First-principles data

otavite (CdCO$_{3}$) in R$\bar{3}$c
functional: PET-OMat-S (machine-learned potential)
unit cell volume (hexagonal axes): 362.1 Å³
number of atoms in the cell: 30

V$_{6}$CoSn in Pm$\bar{3}$
functional: r²SCAN
unit cell volume: 110.3 Å³
number of atoms in the cell: 8

Mg2ZnO3 in Immm
functional: r²SCAN
unit cell volume (12 atoms): 113.3 Å³

Ru$_{2}$InPb$_{3}$ in Fmmm
functional: PBEsol
unit cell volume (Z = 4): 549.4 Å³
volume per atom: 22.89 Å³

Cu2CoSe3 in Cm
functional: r²SCAN+rVV10
unit cell volume (48 atoms): 918.2 Å³

RbScO2 in P63/mmc
functional: HSE06
unit cell volume: 116.9 Å³
number of formula units Z: 2

LiNbO3-type ZnGeO$_{3}$
functional: SevenNet-l3i5 (machine-learned potential)
unit cell volume (hexagonal axes, Z = 6): 298.8 Å³

Ba2ZnWO6 in Fm-3m
functional: HSE06
unit cell volume: 537.0 Å³
number of atoms in the cell: 40
volume per atom: 13.43 Å³

AuCdGaTe$_{3}$ in Cm
functional: PBEsol
unit cell volume (12 atoms): 373.2 Å³

HfPd$_{2}$CdSb$_{2}$ in I$\bar{4}$2d
functional: r²SCAN
unit cell volume (Z = 4): 519.4 Å³

ScSi$_{2}$NbO$_{8}$ in I$\bar{4}$m2
functional: PBEsol
unit cell volume: 249.0 Å³
number of atoms in the cell: 24

SnO in Pmn2$_{1}$
functional: rev-vdW-DF2
unit cell volume: 76.14 Å³
number of formula units Z: 2
volume per atom: 19.03 Å³